Computed values

HSE06 hybrid DFT run on beta-Ga2O3, defect pair of a fluorine substitutional on oxygen and a silicon substitutional on gallium finished: spin magnetic moment in the +2 charge state = 0 μ_B
HSE06 hybrid DFT run on diamond cubic Si, defect pair of antimony on a lattice site and interstitial silicon (remark: Sb_Si–Si_i(+1) is lower with its parts further apart) finished: spin magnetic moment in the +1 charge state = 0 μ_B
HSE06 hybrid DFT run on ordered Hf0.5Zr0.5O2 [#7], defect pair of an aluminum substitutional on hafnium and a titanium substitutional on hafnium, long-range-ordered alloy (remark: Al_Hf–Ti_Hf can rearrange into a lower defect) finished: spin magnetic moment in the 0 charge state = 1 μ_B, spin magnetic moment in the -1 charge state = 0 μ_B, spin magnetic moment in the -2 charge state = 1 μ_B, spin magnetic moment in the -3 charge state = 2 μ_B